DFT results

Ce(AsO4)F in Pnma
functional: the Bethe-Salpeter equation for an X-ray absorption spectrum (on r²SCAN's bands)
remark: at one of O's 3 sites
X-ray absorption cross section at the first maximum of the oxygen K edge from the Bethe–Salpeter equation: 0.79 Mb